Simulation summary

GaInAs₂ (P4/mmm) was studied in HSE06, where its unit-cell volume equals 84.27 Å³ and its number of formula units Z equals 1.
In₂AsAlN₄ (I4̄2m) was studied in PBE, where its volume of the unit cell (16 atoms) equals 231.2 Å³.
Within PBEsol, SnZr₃ (Pm3̄m) is found to have a unit cell volume (Z = 1) of 85.88 Å³.
HfHgN₂ (P3m1) was studied in PBEsol, where its unit-cell volume (Z = 1) equals 55.13 Å³.
Within r²SCAN+U, perovskite FeSrO₃ is found to have a conventional cell volume (5 atoms) of 57.05 Å³.
PtSSe (P3m1) was studied in PBE+D3(BJ), where its cell volume equals 220.4 Å³, its number of atoms in the cell equals 12 and its volume per atom equals 18.37 Å³.
alpha-ThSi2-type LaGe₂ (I4₁/amd) was studied in r2SCAN, where its unit cell volume (Z = 4) equals 289.6 Å³.
TiNbS₄ (P6̄m2) was studied in LDA, where its cell volume (Z = 1) equals 107.2 Å³.
Within MACE-MPA-0 (machine-learned potential), GaAs is found to have a conventional cell volume of 189.0 Å³ and a number of formula units Z of 4.
Within PET-MAD-S 1.6 (machine-learned potential), V₂CP (P4/mmm) is found to have a unit cell volume (4 atoms) of 46.09 Å³.
Mn₄Tb₂Ba₂O₁₁ (Ibam) was studied in r²SCAN+U, where its unit cell volume equals 946.2 Å³, its number of atoms in the cell equals 76 and its volume per atom equals 12.45 Å³.
Within LDA, AlCu₂ScO₄ (P3̄m1) is found to have a conventional cell volume (Z = 1) of 87.09 Å³.
Within r2SCAN, CdSe₂O₅ (C2/c) is found to have a cell volume of 486.1 Å³ and a number of formula units Z of 4.
Within r2SCAN, Ni₄YSi (Cmmm) is found to have a volume of the conventional unit cell of 159.6 Å³ and a number of formula units Z of 2.
Within r2SCAN, Al₄Hg (Cmcm) is found to have a unit cell volume of 1435 Å³ and a number of formula units Z of 16.
La₂SiGe (P2₁/m) was studied in PET-MAD-S 1.6 (machine-learned potential), where its cell volume V (8 atoms) equals 208.7 Å³.